| compound | space group | case | functional | remark | result | measured |
|---|---|---|---|---|---|---|
| orthorhombic C4H6N2O | Fdd2, No. 43 | - | HSE06 | - | calculated band gap 5.09 eV | - |
| orthorhombic (VO)2P2O7 | Pbcn, No. 60 | neutral missing vanadium atom (Va_V), V-rich | r2SCAN+U | - | ΔM_net 1 μ_B | - |
| I4/mmm MoSi2(110) on Fd-3m LaRu2(111) | - | - | r2SCAN+rVV10 | - | work of separation (WoS) 3.09 J/m²; smallest cross-interface atomic separation 2.33 angstrom; contact potential V_c 1.43 eV | - |
| orthorhombic MgCoSi | Pnma, No. 62 | - | r²SCAN | - | reflectivity (450 nm) 51 %; reflectivity (550 nm) 50 %; reflectivity (633 nm) 49 %; reflectivity (650 nm) 49 % | - |
| monolayer HfSe2 on W(100) | - | - | r2SCAN+rVV10 | - | unrelaxed separation energy per unit area 1.91 J/m²; interlayer distance 2.38 angstrom; contact work function 4.22 eV; ΔE_vac on adding the sheet 0.586 eV | - |
| triclinic C10H13N3O | P-1, No. 2 | - | r2SCAN+rVV10 | - | effective mass of electrons at an angle of 7° to the normal of the (100) plane 1.3 m_0; m_e* at 6° from b 4.4 m_0 | - |
| barite-type EuSO4 | - | - | r2SCAN shifted to the HSE06 gap | - | index of refraction along a at a wavelength of 589 nm 1.74; refractive index along the b axis at 589 nm 1.72; refractive index along the c axis at 589 nm 1.72 | refractive index 1.666 (BaSO4 type, single crystal, at 589 nm, least principal value) |
| tetragonal La2PdGa(110) slab | P4/mmm, No. 123 | slab thickness = 5.1 Å | PBEsol | - | WF 2.62 eV | - |
| orthorhombic Mg5OSe4 | Immm, No. 71 | - | r²SCAN | - | formation energy per atom -1.55 eV per atom | - |
| monoclinic BiCuO2 | P2_1/m, No. 11 | missing oxygen atom (V_O), 2e site (0.8, 0.25, 0.92) | r2SCAN+rVV10 with HSE06 band edges | further charges may be stable | no-phonon line energy for electron trapping by the defect in charge state +2 0.97 eV; Franck-Condon shift d_FC for capture of an electron by a center of charge +2 0.95 eV; mean phonon energy ħω for electron capture at q = +2 22 meV; S (Huang–Rhys, lower bound) for e⁻ capture at q = +2 44.2; classical CC-diagram barrier to nonradiative electron trapping by a defect of charge +2 0.00 eV | - |
| Sc2ZrZn5 | I4/mmm | - | r²SCAN | - | modulus of rigidity 38.7 GPa; Young's modulus E 102 GPa; Poisson's ratio (μ) 0.32; crystal density 6.17 g/cm^3; bulk modulus 93.0 GPa; A_U 1.8 | - |
| AgNi2F6 | P-1 | - | r2SCAN+U | - | magnetic moment 0.41 μB/atom | - |
| orthorhombic BaSr2Ga4 | Immm, No. 71 | - | r²SCAN | - | DOS at E_F 0.75 per eV per atom | - |
| CaZrN2O8 | P-3 | - | LDA+U | doubtful | directionally averaged hole effective mass (harmonic mean) 1.592 m_0 | - |
| monoclinic Y2AmF8 | C2/m, No. 12 | - | r²SCAN | - | Am magnetic moment 6.45 μ_B | - |
| tetragonal MgMnAu4 | P4/mmm, No. 123 | - | r²SCAN | - | Mn-3d N(E_F) per eV per Mn atom 0.29; Au-5d N(E_F) per eV per Au atom 0.047 | - |